First-principles data

formula; symmetry; case; theory; result
CdZrCu4; F-43m; -; PBEsol; density of states within about 0.2 eV of the Fermi energy 0.229 states/eV per atom
ordered Hf0.25Zr0.75N; C2/m; under uniaxial strain of -0.75% in the [100] direction; r²SCAN; "density of states within about 0.2 eV of the Fermi energy 0.307 states/eV per atom; E(ε) − E(0) 0.780 meV/atom; σ (uniaxial, tension positive) -2.570 GPa"
HfMo2VC4; P4/mmm; -; HSE06; density of states within about 0.2 eV of the Fermi energy 0.347 states/eV per atom
tantalum monoboride (TaB); Pnma; -; PBEsol; "density of states within about 0.2 eV of the Fermi energy 0.189 states/eV per atom; G_Hill 226.2 GPa; Hill Young's modulus EH 543.2 GPa; polycrystalline Poisson's ratio ν (Hill average) 0.201; isotropic aggregate VP 6.494 km/s; vt (polycrystal) 3.974 km/s"